DFT results

Q: What does hybrid DFT (HSE06) give for the Sc 2p3/2 core level of Sc3Se3S [I4132]?
A: The core-level binding energy referenced to the Fermi level is 398.36 eV.

Experiment gives ScSi (Cmcm) a linear thermal expansion coefficient of 9.4 10⁻⁶/K (293 to 853 K).
Q: What does DFT (r2SCAN) give for CrB-type ScSi?
A: The a-axis CTE at 300 K is 8.1 ×10⁻⁶ K⁻¹, the thermal expansion coefficient along the b axis at 300 K is 9.6 ×10⁻⁶ K⁻¹ and the linear thermal expansion coefficient along the c axis at 300 K is 10.4 ×10⁻⁶ K⁻¹.